Formula, Space group, Case, Theory, Remark, Result
potassium lutetium sulfide (0001) surface, R-3m, "outermost layer half a layer of K, subsurface S, from the bulk band edges", hybrid DFT (HSE06), "The ionisation energy lies outside the usual range, so it may be wrong", E_vac − E_VBM 2.17 eV
SrBi2F8, C2/m, -, r²SCAN shifted to the HSE06 gap, -, lowest photon energy with direct absorption coefficient α_dir ≥ 1 μm⁻¹ 6.40 eV; computed onset energy in excess of the band gap E_g 0.56 eV; lowest photon energy with direct absorption coefficient α_dir ≥ 10 μm⁻¹ 6.46 eV; direct optical absorption coefficient α at λ = 589 nm 0.00 per μm; theoretical maximum power conversion efficiency of a 0.5 μm thick solar cell from direct absorption 0.0 %